First-principles data

Cs6PtSb2 (R-3m) by r2SCAN+rVV10 => nearest neighbours (Pt–Sb) 2.67 Å, nearest neighbours (Cs–Sb) 3.69 Å, nearest neighbours (Cs–Cs) 3.74 Å
monoclinic Na1 O7 P2 Rh1 (P2_1) by r2SCAN meta-GGA => nearest neighbours (P–O) 1.51 Å, nearest neighbours (Rh–O) 2.02 Å, nearest neighbours (Na–O) 2.29 Å
tetragonal Fr2 Te4 U1 (I4/mmm) by r2SCAN+rVV10 => nearest neighbours (U–Te) 2.88 Å, nearest neighbours (Fr–Te) 3.92 Å
orthorhombic Cs1 Hg1 Pu1 S3 (Cmcm) by r2SCAN+rVV10 => nearest neighbours (Hg–S) 2.47 Å, nearest neighbours (Pu–S) 2.83 Å, nearest neighbours (Cs–S) 3.48 Å
La4SnTe2S (Imma) by r2SCAN+rVV10 => nearest neighbours (La–S) 3.05 Å, nearest neighbours (La–Sn) 3.14 Å, nearest neighbours (La–Te) 3.22 Å
cubic double perovskite BaBiO3 by r2SCAN meta-GGA => nearest neighbours (Bi–O) 2.11 Å, nearest neighbours (Ba–O) 3.09 Å
tetragonal Pt6 Sb1 Y1 (P4/mmm) by r2SCAN meta-GGA => nearest neighbours (Pt–Pt) 2.85 Å, nearest neighbours (Pt–Sb) 2.85 Å, nearest neighbours (Y–Pt) 2.88 Å
cubic Ba2 Cr1 O6 U1 (Fm-3m) by r2SCAN+U => nearest neighbours (Cr–O) 2.01 Å, nearest neighbours (U–O) 2.15 Å, nearest neighbours (Ba–O) 2.94 Å
Nb5Pd4As4 (I4/m) by r2SCAN meta-GGA => nearest neighbours (Pd–As) 2.45 Å, nearest neighbours (Nb–As) 2.65 Å
rhombohedral Li7 Np1 S6 (R3) by r2SCAN meta-GGA => nearest neighbours (Li–S) 2.39 Å, nearest neighbours (Np–S) 2.61 Å
monoclinic Ca1 Na3 Pu2 S6 (C2/m) by r2SCAN meta-GGA => nearest neighbours (Pu–S) 2.74 Å, nearest neighbours (Ca–S) 2.84 Å, nearest neighbours (Na–S) 2.88 Å
rhombohedral Br6 Ce1 In2 Tl1 (R3) by r2SCAN+U => nearest neighbours (Ce–Br) 2.91 Å, nearest neighbours (In–Br) 3.23 Å, nearest neighbours (Tl–Br) 3.27 Å
orthorhombic Fr1 K2 O2 Pt1 (Pnnm) by r2SCAN meta-GGA => nearest neighbours (Pt–O) 1.94 Å, nearest neighbours (K–O) 2.56 Å, nearest neighbours (Fr–O) 3.29 Å
monoclinic Au7 Ba2 Ga2 (C2/m) by r2SCAN meta-GGA => nearest neighbours (Au–Ga) 2.47 Å, nearest neighbours (Ba–Au) 3.38 Å
monoclinic Cu1 La2 O6 Zr1 (P2_1/m) by r2SCAN meta-GGA => nearest neighbours (Cu–O) 1.97 Å, nearest neighbours (Zr–O) 2.08 Å, nearest neighbours (La–O) 2.35 Å
tetragonal Ag1 Pt12 Sb3 (P4/mmm) by r2SCAN meta-GGA => nearest neighbours (Pt–Sb) 2.71 Å, nearest neighbours (Pt–Pt) 2.81 Å, nearest neighbours (Pt–Ag) 2.83 Å